Compound & Symmetry & System & Theory & Surface IP [eV] \\
\hline
(010)-oriented Cu$_{2}$HgGeSSe$_{3}$ surface & Cm & 4.0 Å thick layer & DFT (r2SCAN) & 5.86 \\
(110)-oriented SnSTe surface & Imma & 11.1 Å thick layer & SCAN+rVV10 & 5.69 \\
stibioclaudetite (SbAsO$_{3}$) & - & (010) surface, AsO-terminated, with SbO beneath, from the bulk band edges & r2SCAN+rVV10 & 5.91 \\
(100)-oriented ordered GeTe$_{0.25}$Se$_{0.75}$ surface & Pmn2$_{1}$ & Ge$_{2}$TeSe-terminated, with Ge$_{2}$Se$_{2}$ beneath, from the bulk band edges & hybrid DFT (HSE06) & 4.66 \\